DFT-r2SCAN predicts that Ti<sub>4</sub>GaC<sub>2</sub>(130) surface in Cmcm, No. 63 (remark: on (130), N next to Ti, H to Ga and Ti) has a r2SCAN activation energy for dissociation of adsorbed NH<sub>3</sub> of 0.56 eV, a r2SCAN dissociative adsorption energy of NH<sub>3</sub> (adjacent fragments) of -1.84 eV and a TS energy for NH<sub>3</sub> bond scission calculated with the r2SCAN meta-GGA of -0.644 eV.